{"formula": "La3Cu4P4", "sg": "Immm", "xc": "r2SCAN", "interband imaginary permittivity ε″ at 0.5 eV": 31, "interband imaginary permittivity ε″ at 0.75 eV": 24, "interband imaginary permittivity ε″ at 1 eV": 24, "interband imaginary permittivity ε″ at 1.25 eV": 17, "interband imaginary permittivity ε″ at 1.5 eV": 12, "interband imaginary permittivity ε″ at 2 eV": 17}
{"formula": "Hf6NiP2", "sg": "P-62m", "xc": "r2SCAN", "interband imaginary permittivity ε″ at 0.5 eV": 51, "interband imaginary permittivity ε″ at 0.75 eV": 28, "interband imaginary permittivity ε″ at 1 eV": 24, "interband imaginary permittivity ε″ at 1.25 eV": 26, "interband imaginary permittivity ε″ at 1.5 eV": 29, "interband imaginary permittivity ε″ at 2 eV": 23}
{"formula": "Sr2Rh3PtSn4", "sg": "P-4m2", "xc": "r2SCAN", "interband imaginary permittivity ε″ at 3 eV": 6.8, "interband imaginary permittivity ε″ at 5 eV": 6.3}
{"formula": "Mn2PaO6", "sg": "I4/mmm", "xc": "r²SCAN+U", "interband imaginary permittivity ε″ at 3 eV": 2.9, "interband imaginary permittivity ε″ at 5 eV": 5.6}
{"formula": "YAgAu4Al2", "sg": "R-3m", "xc": "r2SCAN", "interband imaginary permittivity ε″ at 3 eV": 9.1, "interband imaginary permittivity ε″ at 5 eV": 6.3}
{"formula": "CaScAu4", "sg": "P4/mmm", "xc": "r2SCAN", "interband imaginary permittivity ε″ at 3 eV": 8.7, "interband imaginary permittivity ε″ at 5 eV": 10}
{"formula": "Mg8RhIn5", "sg": "I-4", "xc": "r2SCAN", "interband imaginary permittivity ε″ at 3 eV": 7.3, "interband imaginary permittivity ε″ at 5 eV": 1.8}
{"formula": "ZrPt2Zn2", "sg": "I4/mmm", "xc": "r2SCAN", "interband imaginary permittivity ε″ at 3 eV": 10, "interband imaginary permittivity ε″ at 5 eV": 9.3}
{"formula": "Hf4C2TeSe", "sg": "P-6m2", "xc": "r2SCAN", "interband imaginary permittivity ε″ at 0.5 eV": 40, "interband imaginary permittivity ε″ at 0.75 eV": 36, "interband imaginary permittivity ε″ at 1 eV": 28, "interband imaginary permittivity ε″ at 1.25 eV": 26, "interband imaginary permittivity ε″ at 1.5 eV": 22, "interband imaginary permittivity ε″ at 2 eV": 13}
{"formula": "In15SnBi4", "sg": "P4/mmm", "xc": "r²SCAN+rVV10", "interband imaginary permittivity ε″ at 0.5 eV": 139, "interband imaginary permittivity ε″ at 0.75 eV": 81, "interband imaginary permittivity ε″ at 1 eV": 68, "interband imaginary permittivity ε″ at 1.25 eV": 48, "interband imaginary permittivity ε″ at 1.5 eV": 36, "interband imaginary permittivity ε″ at 2 eV": 23}
{"formula": "Ti3NbSe8", "sg": "R-3m", "xc": "r²SCAN+rVV10", "interband imaginary permittivity ε″ at 3 eV": 6.3, "interband imaginary permittivity ε″ at 5 eV": 10}
{"formula": "La4Pd3Te8", "sg": "P-4m2", "xc": "r²SCAN+rVV10", "interband imaginary permittivity ε″ at 3 eV": 11, "interband imaginary permittivity ε″ at 5 eV": 8.5}
{"formula": "La6Ru2Sn", "sg": "C2/m", "xc": "r2SCAN", "interband imaginary permittivity ε″ at 0.5 eV": 81, "interband imaginary permittivity ε″ at 0.75 eV": 45, "interband imaginary permittivity ε″ at 1 eV": 37, "interband imaginary permittivity ε″ at 1.25 eV": 29, "interband imaginary permittivity ε″ at 1.5 eV": 27, "interband imaginary permittivity ε″ at 2 eV": 23}
{"formula": "CaLaPdPt", "sg": "Amm2", "xc": "r2SCAN", "interband imaginary permittivity ε″ at 3 eV": 13, "interband imaginary permittivity ε″ at 5 eV": 6.9}
{"formula": "TaNiAl", "sg": "Imma", "xc": "r2SCAN", "interband imaginary permittivity ε″ at 0.5 eV": 76, "interband imaginary permittivity ε″ at 0.75 eV": 52, "interband imaginary permittivity ε″ at 1 eV": 35, "interband imaginary permittivity ε″ at 1.25 eV": 32, "interband imaginary permittivity ε″ at 1.5 eV": 29, "interband imaginary permittivity ε″ at 2 eV": 21}
{"formula": "Sr2PtZn7", "sg": "P-4m2", "xc": "r2SCAN", "interband imaginary permittivity ε″ at 3 eV": 6.2, "interband imaginary permittivity ε″ at 5 eV": 4.4}
{"formula": "In6SnBi4", "sg": "P-6m2", "xc": "r²SCAN+rVV10", "interband imaginary permittivity ε″ at 0.5 eV": 244, "interband imaginary permittivity ε″ at 0.75 eV": 137, "interband imaginary permittivity ε″ at 1 eV": 95, "interband imaginary permittivity ε″ at 1.25 eV": 61, "interband imaginary permittivity ε″ at 1.5 eV": 41, "interband imaginary permittivity ε″ at 2 eV": 26}
{"formula": "AgSnGe2Se4", "sg": "Fmm2", "xc": "r2SCAN", "interband imaginary permittivity ε″ at 3 eV": 20, "interband imaginary permittivity ε″ at 5 eV": 7.0}
{"formula": "MgPtCu4", "sg": "F-43m", "xc": "r2SCAN", "interband imaginary permittivity ε″ at 0.5 eV": 84, "interband imaginary permittivity ε″ at 0.75 eV": 53, "interband imaginary permittivity ε″ at 1 eV": 30, "interband imaginary permittivity ε″ at 1.25 eV": 24, "interband imaginary permittivity ε″ at 1.5 eV": 23, "interband imaginary permittivity ε″ at 2 eV": 22}
{"formula": "half-Heusler MnPdSb", "sg": "F-43m", "xc": "r2SCAN", "interband imaginary permittivity ε″ at 0.5 eV": 19, "interband imaginary permittivity ε″ at 0.75 eV": 21, "interband imaginary permittivity ε″ at 1 eV": 7.2, "interband imaginary permittivity ε″ at 1.25 eV": 3.5, "interband imaginary permittivity ε″ at 1.5 eV": 3.1, "interband imaginary permittivity ε″ at 2 eV": 5.8}
{"formula": "Ag5Al7", "sg": "Pmm2", "xc": "r2SCAN", "interband imaginary permittivity ε″ at 0.5 eV": 198, "interband imaginary permittivity ε″ at 0.75 eV": 117, "interband imaginary permittivity ε″ at 1 eV": 74, "interband imaginary permittivity ε″ at 1.25 eV": 52, "interband imaginary permittivity ε″ at 1.5 eV": 37, "interband imaginary permittivity ε″ at 2 eV": 23}
{"formula": "YSn2", "sg": "Cmcm", "xc": "r2SCAN", "interband imaginary permittivity ε″ at 3 eV": 14, "interband imaginary permittivity ε″ at 5 eV": 7.7}
{"formula": "hexagonal MnPtGa", "sg": "P63/mmc", "xc": "r2SCAN", "interband imaginary permittivity ε″ at 0.5 eV": 46, "interband imaginary permittivity ε″ at 0.75 eV": 19, "interband imaginary permittivity ε″ at 1 eV": 13, "interband imaginary permittivity ε″ at 1.25 eV": 11, "interband imaginary permittivity ε″ at 1.5 eV": 13, "interband imaginary permittivity ε″ at 2 eV": 14}
{"formula": "Sc2MnNi9", "sg": "P4/mmm", "xc": "r2SCAN", "interband imaginary permittivity ε″ at 0.5 eV": 40, "interband imaginary permittivity ε″ at 0.75 eV": 37, "interband imaginary permittivity ε″ at 1 eV": 40, "interband imaginary permittivity ε″ at 1.25 eV": 37, "interband imaginary permittivity ε″ at 1.5 eV": 26, "interband imaginary permittivity ε″ at 2 eV": 31}
{"formula": "Ti2IrPtCu2In2", "sg": "P-4m2", "xc": "r2SCAN", "interband imaginary permittivity ε″ at 3 eV": 15, "interband imaginary permittivity ε″ at 5 eV": 12}
{"formula": "HfNiCuZn", "sg": "F-43m", "xc": "r2SCAN", "interband imaginary permittivity ε″ at 3 eV": 8.7, "interband imaginary permittivity ε″ at 5 eV": 14}
{"formula": "ZrZnSb2", "sg": "Amm2", "xc": "r2SCAN", "interband imaginary permittivity ε″ at 0.5 eV": 57, "interband imaginary permittivity ε″ at 0.75 eV": 30, "interband imaginary permittivity ε″ at 1 eV": 22, "interband imaginary permittivity ε″ at 1.25 eV": 16, "interband imaginary permittivity ε″ at 1.5 eV": 15, "interband imaginary permittivity ε″ at 2 eV": 21}
{"formula": "HoAgPb", "sg": "P6_3mc", "xc": "r2SCAN", "interband imaginary permittivity ε″ at 0.5 eV": 4.7, "interband imaginary permittivity ε″ at 0.75 eV": 12, "interband imaginary permittivity ε″ at 1 eV": 25, "interband imaginary permittivity ε″ at 1.25 eV": 17, "interband imaginary permittivity ε″ at 1.5 eV": 16, "interband imaginary permittivity ε″ at 2 eV": 30}
{"formula": "HfNbAl4", "sg": "F-43m", "xc": "r2SCAN", "interband imaginary permittivity ε″ at 0.5 eV": 66, "interband imaginary permittivity ε″ at 0.75 eV": 39, "interband imaginary permittivity ε″ at 1 eV": 24, "interband imaginary permittivity ε″ at 1.25 eV": 21, "interband imaginary permittivity ε″ at 1.5 eV": 21, "interband imaginary permittivity ε″ at 2 eV": 26}
{"formula": "Eu3TaAs3O", "sg": "Pnma", "xc": "r²SCAN+rVV10", "interband imaginary permittivity ε″ at 3 eV": 7.7, "interband imaginary permittivity ε″ at 5 eV": 5.6}
{"formula": "Ag2Te (silver telluride)", "sg": "P42_12", "xc": "r²SCAN+rVV10", "interband imaginary permittivity ε″ at 3 eV": 21, "interband imaginary permittivity ε″ at 5 eV": 6.4}
{"formula": "LaSn2Bi2", "sg": "Cmcm", "xc": "r²SCAN+rVV10", "interband imaginary permittivity ε″ at 3 eV": 14, "interband imaginary permittivity ε″ at 5 eV": 5.3}